Computed values

- TiO2(101) (I41/amd)/orthorhombic Gd3NbO7(100) heterointerface, lattice match 2: r2SCAN+rVV10 with HSE06 band edges (remark: 4f levels left out) band offset VBM(TiO2) − VBM(Gd3NbO7) -0.500 eV, band offset CBM(TiO2) − CBM(Gd3NbO7) -1.17 eV
- rhombohedral CuGaO2(01-12)/orthorhombic PdSe2(001) heterointerface: r2SCAN+rVV10 with HSE06 band edges band offset VBM(CuGaO2) − VBM(PdSe2) -0.900 eV
- B3 AlSb(110)/orthorhombic K2Se3(100) heterointerface: r2SCAN+rVV10 with HSE06 band edges band offset VBM(AlSb) − VBM(K2Se3) 1.40 eV, band offset CBM(AlSb) − CBM(K2Se3) 1.47 eV
- P212121 GeF2(100) on I-42m Cu2ZnGeS4(001): r2SCAN+rVV10 with HSE06 band edges band offset VBM(GeF2) − VBM(Cu2ZnGeS4) -2.10 eV, band offset CBM(GeF2) − CBM(Cu2ZnGeS4) 1.38 eV
- tetragonal AgInSe2(103)/chalcopyrite AgAlTe2(103) heterointerface, lattice match 3: r2SCAN+rVV10 with dielectric-dependent hybrid r2SCAN band edges (remark: not checked against measurements) band offset VBM(AgInSe2) − VBM(AgAlTe2) -0.24 eV, band offset CBM(AgInSe2) − CBM(AgAlTe2) -1.48 eV
- rhombohedral Al2O3(01-12)/TiO2(100) (P42/mnm) heterointerface: r2SCAN+rVV10 with HSE06 band edges band offset VBM(Al2O3) − VBM(TiO2) -0.564 eV, band offset CBM(Al2O3) − CBM(TiO2) 4.26 eV
- rhombohedral MoS2(0001)/cubic BaF2(111) heterointerface: r2SCAN+rVV10 with HSE06 band edges band offset VBM(MoS2) − VBM(BaF2) 3.11 eV, band offset CBM(MoS2) − CBM(BaF2) -4.31 eV
- rhombohedral KHoS2(10-11)/cubic Si(100) heterointerface: r2SCAN+rVV10 with HSE06 band edges (remark: 4f levels left out) band offset VBM(KHoS2) − VBM(Si) -1.84 eV
- tetragonal ZnCN2(100)/tetragonal CdGeAs2(110) heterointerface: r2SCAN+rVV10 with HSE06 band edges band offset VBM(ZnCN2) − VBM(CdGeAs2) -1.97 eV, band offset CBM(ZnCN2) − CBM(CdGeAs2) 2.50 eV
- zinc-blende BN(110)/cubic InAs(110) heterointerface: r2SCAN+rVV10 with HSE06 band edges band offset VBM(BN) − VBM(InAs) -1.91 eV, band offset CBM(BN) − CBM(InAs) 3.59 eV
- tetragonal Zn3P2(100)/cubic SrF2(110) heterointerface: r2SCAN+rVV10 with HSE06 band edges band offset VBM(Zn3P2) − VBM(SrF2) 5.86 eV, band offset CBM(Zn3P2) − CBM(SrF2) -2.04 eV
- orthorhombic AlGaN2(100) [wurtzite (11-20)]/monoclinic InGa3N4(010) [wurtzite (11-20)] heterointerface: r2SCAN+rVV10 with HSE06 band edges band offset VBM(AlGaN2) − VBM(InGa3N4) -0.794 eV, band offset CBM(AlGaN2) − CBM(InGa3N4) 1.41 eV
- tetragonal RbN3(100)/hexagonal CdSe(10-10) heterointerface: r2SCAN+rVV10 with HSE06 band edges band offset VBM(RbN3) − VBM(CdSe) -0.925 eV, band offset CBM(RbN3) − CBM(CdSe) 3.18 eV
- Pmc21 AlInN2(110) [wurtzite (10-10)] on P42/mnm MgF2(101): r2SCAN+rVV10 with HSE06 band edges band offset VBM(AlInN2) − VBM(MgF2) 4.35 eV, band offset CBM(AlInN2) − CBM(MgF2) -2.76 eV
- Fm-3m Na2S(111) on P63mc PbI2(0001): r2SCAN+rVV10 with HSE06 band edges band offset VBM(Na2S) − VBM(PbI2) 1.56 eV, band offset CBM(Na2S) − CBM(PbI2) 2.94 eV
- rhombohedral SrCN2(01-12)/monoclinic Ba2ZnO3(001) heterointerface: r2SCAN+rVV10 with HSE06 band edges band offset VBM(SrCN2) − VBM(Ba2ZnO3) 0.61 eV, band offset CBM(SrCN2) − CBM(Ba2ZnO3) 0.55 eV
- SiC(110) (F-43m)/rhombohedral RbHoO2(10-14) heterointerface, lattice match 2: r2SCAN+rVV10 with HSE06 band edges (remark: 4f levels left out) band offset VBM(SiC) − VBM(RbHoO2) 1.47 eV, band offset CBM(SiC) − CBM(RbHoO2) -1.37 eV
- rhombohedral BaTiO3(11-20)/tetragonal Bi2O2Se(103) heterointerface: r2SCAN+rVV10 with HSE06 band edges band offset VBM(BaTiO3) − VBM(Bi2O2Se) -1.82 eV
- cubic CeO2(110)/cubic perovskite KTaO3(110) heterointerface: r2SCAN+rVV10 with HSE06 band edges band offset VBM(CeO2) − VBM(KTaO3) 1.25 eV, band offset CBM(CeO2) − CBM(KTaO3) 1.30 eV
- P-3m1 MgCl2(0001) on R3m InSe(0001): r2SCAN+rVV10 with HSE06 band edges band offset VBM(MgCl2) − VBM(InSe) -3.27 eV, band offset CBM(MgCl2) − CBM(InSe) 2.61 eV
- half-Heusler LiAlGe(110)/ferroelectric orthorhombic HfO2(110) heterointerface: r2SCAN+rVV10 with HSE06 band edges band offset VBM(LiAlGe) − VBM(HfO2) 4.38 eV, band offset CBM(LiAlGe) − CBM(HfO2) -1.34 eV
- orthorhombic GaO2H(100)/cubic Mg2Ge(111) heterointerface: r2SCAN+rVV10 with HSE06 band edges band offset VBM(GaO2H) − VBM(Mg2Ge) -5.53 eV, band offset CBM(GaO2H) − CBM(Mg2Ge) -0.431 eV
- cubic InSb(100)/orthorhombic Si2CN4(100) heterointerface: r2SCAN+rVV10 with HSE06 band edges band offset VBM(InSb) − VBM(Si2CN4) 2.18 eV, band offset CBM(InSb) − CBM(Si2CN4) -3.37 eV
- orthorhombic Te2SO7(010)/monoclinic La2SiO5(010) heterointerface: r2SCAN+rVV10 with HSE06 band edges band offset VBM(Te2SO7) − VBM(La2SiO5) -2.89 eV, band offset CBM(Te2SO7) − CBM(La2SiO5) -4.31 eV